compound  symmetry  case  method  remark  result
C6H14ClNO6  No. 4  -  r2SCAN+rVV10  -  electron band mass 15.00 m_e
L12 NiPt3  -  -  DFT-r2SCAN  -  crystallographic density D_x 18.70 g/cm3; energy above the lowest-energy combination of other phases 15 meV atom⁻¹; cohesive energy 5.49 eV atom⁻¹; electronic DOS g(E_F) 1.30 per eV per atom
La2 O7 Si2  No. 1  -  DFT-r2SCAN  -  number of electrons in occupied 5d states per La atom 1.1; centre of gravity of the occupied La 5d states with respect to the top of the valence band -2.68 eV; number of electrons in occupied 4f states per La atom 0.2; centre of gravity of the occupied La 4f states with respect to the top of the valence band -1.69 eV; number of electrons in occupied 3p states per Si atom 0.9; centre of gravity of the occupied Si 3p states with respect to the top of the valence band -3.84 eV
Si1 Te4 Tl2  No. 62  (210) surface  r2SCAN+rVV10  -  surface energy per unit area 0.4 J/m2
Br6 Cu2 Mo1  No. 148  biaxially strained by +2.4% in the (0001) plane, cell otherwise fixed  r2SCAN+D3(BJ)  -  lowest zone-centre optic mode frequency (negative when imaginary) 42.43 cm^-1
Ir7 Si1  No. 225  point defect Vac_Si^0, 32 atoms per supercell  HSEsol  doubtful: the k-mesh, or the interpolation on it, may be too coarse  electronic density of states near the Fermi level (within about 0.4 eV) 0.573 states/eV per atom
Cl6 Pa1 Pb1  No. 12  -  r2SCAN+rVV10 shifted to the HSE06 gap  -  direct absorption onset at α = 1 μm⁻¹ 4.53 eV; calculated excess of the optical onset over the energy gap 1.45 eV; direct absorption onset at α = 10 μm⁻¹ 6.40 eV; 589 nm absorption coefficient due to k-conserving transitions 0.00 per μm; ideal solar cell efficiency for a 0.5 μm thick absorber with direct absorption only 0.6 %
C10H14O5  P-1  -  r2SCAN+rVV10  -  average net Bader charge per C atom 0.39 e; average net Bader charge per H atom 0.14 e; average net Bader charge per O atom -1.18 e
Ag3 P1 Se4  No. 215  -  DFT-HSE06  doubtful  calculated bandgap energy 0.8 eV
BaLaAuO4  I4mm  -  DFT-HSE06  -  lowest zone-centre optic mode frequency (negative when imaginary) -81.01 cm^-1
Pd (001)/TiSi-terminated Ti5Si3 (10−11) (Mn5Si3 structure)  -  -  r2SCAN+rVV10  -  vertical distance across the interface 0.95 Å
C7H6BrNO  P21/c  -  r2SCAN+rVV10  -  distance to the convex hull 403 meV atom⁻¹; cohesive energy 4.84 eV atom⁻¹; crystallographic density D_x 1.95 g/cm3
Tl2Ce2NpS6  C2/m  -  r2SCAN+rVV10  -  magnetic moment 0.5 μ_B/atom
R-3m Cs2O(0001) on R-3c Al2O3(0001)  -  -  r2SCAN+rVV10  -  ideal work of separation 1.38 J/m2; minimum distance across the interface d_min 1.70 Å; interface dipole Δ -0.909 eV
Bi1 P1 S4  No. 73  -  rev-vdW-DF2  -  calculated bandgap energy 1.4 eV
Ge6 Mo2 Ti1  No. 21  -  DFT-r2SCAN  -  number of electrons in occupied 4p states per Ge atom 2.6; band center ε_4p − E_F of occupied Ge states -4.52 eV
Al1 S5 Sr2 Y1  No. 36  positive charge carriers (holes)  r2SCAN+SOC  -  highest power factor normalised by the relaxation time at 300 K 4.7 ×10¹⁰ W/(m K² s); highest power factor normalised by the relaxation time at 600 K 11 ×10¹⁰ W/(m K² s); highest power factor normalised by the relaxation time at 900 K 19 ×10¹⁰ W/(m K² s)
Ag2 Ba1 Ge1 Se1 Te3  No. 1  -  DFT-HSE06  -  calculated bandgap energy 0.2 eV
ScZrPS6  C2/c  -  r2SCAN+rVV10  -  shear elastic modulus 9 GPa; E 24 GPa
zincblende GaSb  -  Vac_Sb-Ga_Sb pair  DFT-HSE06  Ga_Sb–v_Sb(-3) can rearrange into a lower defect; the host may rearrange around Ga_Sb–v_Sb(-3); Ga_Sb–v_Sb can rearrange into a lower defect; shallow levels aren't counted  lowest stable q -3 e
silicon aluminum phosphorus oxide glass (Al/(Si+Al+P) = 0.1, P/(Si+Al+P) = 0.06)  -  -  r2SCAN with HSE06's shift  a learned potential made the glass  calculated Tauc bandgap E_g 7.55 eV; n at 633 nm 1.478
O13 P4 Y2  No. 20  n-type conduction  HSE06+SOC  -  highest power factor normalised by the relaxation time at 300 K 3.0 ×10¹⁰ W/(m K² s); highest power factor normalised by the relaxation time at 600 K 8.1 ×10¹⁰ W/(m K² s); highest power factor normalised by the relaxation time at 900 K 12 ×10¹⁰ W/(m K² s)
Fe3 Ga1 La3  No. 63  -  DFT-r2SCAN  -  average net Bader charge per La atom 1.06 e; average net Bader charge per Fe atom -0.75 e; average net Bader charge per Ga atom -0.94 e
MgTiAu2  Fm-3m  -  DFT-r2SCAN  -  ħω_p 4.90 eV; r.m.s. Fermi speed 5.11 ×10⁵ m/s; ρλ 11.3 ×10⁻¹⁶ Ω m²